DFT results

r2SCAN+rVV10 predicts that Sc5Te2 (space group C2/m) has a bulk modulus of 69 GPa.
MACE-MPA-0 (machine-learned potential) gives ScTi₅Fe₄Cu₂ (space group I4/mmm, tetragonal) a bulk modulus of 139 GPa.
SevenNet-l3i5 (machine-learned potential) gives Mn2Ni2Au (space group P4/mbm) (remark: doubtful: it relaxed to a cell whose proportions differ from the given one's by over 8%) a bulk modulus of 93 GPa.
MACE-MPA-0 (machine-learned potential) predicts that Cu₄NiSn (space group C2, monoclinic) has a bulk modulus of 126 GPa.
DFT (r2SCAN) predicts that PbZrO₃ (space group P2₁/c, monoclinic) has a bulk modulus of 92 GPa. In the lab, PbZrO3 (Pbam) shows a bulk modulus of 102 GPa.
PET-OMat-S (machine-learned potential) gives Cu₃AsS₃Se (space group Aem2, orthorhombic) a bulk modulus of 71 GPa.
r2SCAN+rVV10 predicts that Y4PtAuSe2 (space group P2/m) has a bulk modulus of 81 GPa.
DFT-PBEsol gives H₈Zn₃P₂O₁₂ (space group P2₁/c, monoclinic) a bulk modulus of 73 GPa.
r2SCAN+rVV10 gives Sr₈Ag₂N (space group C2/m, monoclinic) a bulk modulus of 19 GPa.
DFT (r2SCAN) gives La₅InGa₄ (space group P4/mmm, tetragonal) a bulk modulus of 55 GPa.
DFT (r2SCAN) gives Pd₂VSe₄ (space group Pbam, orthorhombic) a bulk modulus of 61 GPa.
r2SCAN+D4 predicts that LiSbO₂ (space group C2/c, monoclinic) has a bulk modulus of 31 GPa.
DFT (r2SCAN) predicts that CuTi6N3S6 (space group P-31m) has a bulk modulus of 102 GPa.
DFT (r2SCAN) gives NiAuBi₂ (space group P3̄m1, trigonal) a bulk modulus of 89 GPa.
DFT (r2SCAN) gives UNCl (space group P4/nmm, tetragonal) a bulk modulus of 85 GPa.
DFT (r2SCAN) gives YCuO3 (space group Pnma) a bulk modulus of 140 GPa.